Computed values

Formula	Symmetry	System	Theory	Result
NbV₂W₃	C2/m, No. 12	-	r²SCAN	calculated band gap with spin-orbit coupling 0.00 eV
Ag₄Cu(110) slab	I4/m, No. 87	film thickness 13.4 Å	HSE	density of states within about 0.2 eV of the Fermi level 0.241 states/eV per atom
GdCoH₆	R-3m, No. 166	-	HSE	calculated least direct gap 3.61 eV
Pt₇Cu₄	P1, No. 1	-	r²SCAN	formation energy -0.1 eV per atom
ordered LaRh₂Ga₁.₅Al₀.₅	P-4m2, No. 115	-	r²SCAN	absorption of a small sphere in water (400 to 700 nm) 16 μm²/μm³; absorption of a small sphere in water (700 to 1350 nm) 5.4 μm²/μm³
CaCu₄Al	Cmmm, No. 65	-	r²SCAN	reflectance (450 nm) 54 %; reflectance (550 nm) 71 %; reflectance (633 nm) 80 %; reflectance (650 nm) 81 %
Ba₂LuO₃Br	P4/nmm, No. 129	-	r²SCAN	electron mass (in the ab plane) 0.53 m_e; electron mass (along c) 4.0 m_e
LuScCu2O2Se2	P4mm	-	r²SCAN	lattice constant a 3.749 Å; lattice constant c 8.735 Å; density 7.263 g/cm³; mean distance to the nearest neighbour 2.311 Å; shortest distance from O to its first shell of neighbours 2.104 Å; longest distance from O to its first shell of neighbours 2.198 Å